Crystal; Space group; System; Functional; Result
Hf0.1Zr0.9O2; Pbca; random alloy; DFT (r2SCAN); "mean nearest neighbour distances (Hf–O) 2.15 Å; mean nearest neighbour distances (Zr–O) 2.16 Å"
Li₀.₇₅Ag₀.₂₅TaO₃; R3c, rhombohedral; random mixed crystal; DFT (r2SCAN); "mean nearest neighbour distances (Li–O) 2.21 Å; mean nearest neighbour distances (Ag–O) 2.50 Å"
Mg₀.₇₁₄Zn₀.₂₈₆V₂O₆; C2/m, monoclinic; random mixed crystal; DFT (r2SCAN); "mean nearest neighbour distances (Mg–O) 2.13 Å; mean nearest neighbour distances (Zn–O) 2.13 Å"
Nb₀.₅V₁.₅CAs; P6₃/mmc, hexagonal; random mixed crystal; DFT (r2SCAN); "mean nearest neighbour distances (Nb–C) 2.18 Å; mean nearest neighbour distances (V–C) 2.09 Å"